{"formula": "rutile TaO₂", "sg": "No. 136", "xc": "PBEsol", "cell volume V (Z = 2) [Å³]": 69.86, "volume per atom [Å³]": 11.64}
{"formula": "monoclinic In₄Se₃S₂", "sg": "No. 12", "xc": "r2SCAN+rVV10", "cell volume V (Z = 2) [Å³]": 438.3}